First-principles data

r2SCAN predicts that Zr2Pd2Al (space group C2/c) has a Pd quadrupolar coupling constant CQ (absolute value) of 131 MHz, a max. NQR freq. (Pd) of 37.4 MHz, a Vzz(Al) of -0.79 ×10²¹ V/m², an asymmetry parameter η of the Al EFG tensor of 0.33, an Al quadrupolar coupling constant CQ (absolute value) of 2.79 MHz and a max. NQR freq. (Al) of 0.821 MHz.
r2SCAN gives Sc5Co4Ir (space group P4/mmm) a Co spin moment magnitude (with SOC) of 1.19 μB.
HSE06 with spin–orbit coupling gives In2Te2S (space group C2/m) a Seebeck coefficient along the most conductive principal axis at 900 K without doping of -501 μV/K, a Seebeck coefficient α without doping (second most conductive axis, T = 900 K) of -882 μV/K and a zero-doping Seebeck coefficient at 900 K in the third most conductive principal direction of 253 μV/K.
WC predicts that TiTaPdAl3 (space group Amm2) has a density of states within about 0.2 eV of the Fermi energy of 0.460 states/eV per atom.
HSE06 predicts that LaYTa2O8 (space group P2) (+1.2% biaxial strain parallel to (001)) has a calculated energy gap of 5.58 eV.
r2SCAN predicts that Ba2IrN2 (space group I4/mmm) (remark: metallic, and in good metals electrons carry most of the heat) has a B/G of 2.16, a longitudinal acoustic velocity of 3.74 km s⁻¹, a S-wave velocity VS of 2.00 km s⁻¹, an average sound velocity of 2.24 km s⁻¹, a characteristic Debye temperature Θ of 236 K and a lower limit of lattice thermal conductivity of 0.54 W/(m K).
r2SCAN predicts that neutral Ni_Si in Ni6SiS2 (space group I4mm) (supercell size: 36 atoms) has a mean outward relaxation of the nearest neighbours around the defect of 0.023 Å and a greatest distance moved by any host atom of 0.131 Å.
HSE06 predicts that Li2CaMgBr4Cl2 (space group P1) (+1% [010] uniaxial strain) has a calculated direct gap Eg,dir of 5.821 eV.